DFT results

compound	space group	functional	width of the hyperbolic range of photon energy [eV]	chroma C*	lightness L*	redness a*	yellowness b*	least plasma energy over polarisations [eV]
rhombohedral Fe4 Ir1	R3̄m	r²SCAN+rVV10	0.00	8	80	0.00	8	4.84
tetragonal Li1 Mo4 N16 Ta8	P4/mmm	r²SCAN+rVV10	1.59	16	79	11	11	1.73
tetragonal Co1 In1 Sc2	P4/mmm	r²SCAN+rVV10	0.00	5	73	0.00	-5	3.12
orthorhombic Mn3 Sn2	Pnma	r2SCAN meta-GGA	0.00	9	78.7	-1	9	3.20
monoclinic Cu7 Zr2	C2/m	r2SCAN meta-GGA	0.00	4	80	1	4	3.19
hexagonal Ca1 Cu9 Mg2	P6₃/mmc	r2SCAN meta-GGA	0.00	7	87	3	7	4.51